DFT results

- Cd5 S3 Se1 Te1 (R3m): PET-OMat-S (machine-learned potential) unit-cell volume (hexagonal axes) 863.1 Å³, number of atoms in the cell 30
- Al1 Ga3 Sb4 (P3m1): r²SCAN+D3(BJ) cell volume 227.6 Å³, number of formula units Z 1
- Mg1 O1 (P4_2/mnm): DFT (PBE) cell volume (Z = 4) 102.1 Å³, volume per atom 12.76 Å³
- Cd1 O2 Zn1 (P4/mmm): r2SCAN meta-GGA cell volume (4 atoms) 46.28 Å³